ordered FeI0.5Br1.5 [Pm, no. 6]; r2SCAN+rVV10; unit cell volume (6 atoms) 160.9 Å³
ordered Mg0.75Zn0.25O [Cmmm, no. 65]; DFT-PBE; unit cell volume 156.1 Å³; number of atoms in the cell 16
ZrAg5 [Cmmm, no. 65]; DFT-HSE06; unit cell volume 222.3 Å³; number of formula units Z 2
CsK5O2I2 [Cmmm, no. 65]; r2SCAN+rVV10; unit cell volume 615.2 Å³; number of formula units Z 2; volume per atom 30.76 Å³
Fe4N [Pm-3m]; vdW-DF-C09; unit cell volume 51.49 Å³; number of atoms in the cell 5
MoMnN [P2/c]; DFT-PBE; unit cell volume (12 atoms) 132.3 Å³; volume per atom 11.03 Å³
TaTi2C [Cmmm, no. 65]; AM05; unit cell volume 112.2 Å³; number of atoms in the cell 8; volume per atom 14.02 Å³
Ni2RuCuAl2 [P-4m2, no. 115]; DFT-PBEsol; unit cell volume 88.56 Å³; number of atoms in the cell 6
Zr2Cd3 [P4/nmm, no. 129]; MACE-MPA-0 (machine-learned potential); unit cell volume (10 atoms) 218.4 Å³
BaPbZr2O6 [R3, no. 146]; DFT-HSE06; unit cell volume (hexagonal axes) 440.1 Å³; number of atoms in the cell 30
Ca2MgS3 [P-3m1, no. 164]; DFT-PBEsol; unit cell volume (Z = 1) 123.6 Å³
FeNiB2 [Pmn21]; DFT-PBEsol; unit cell volume 61.39 Å³; number of formula units Z 2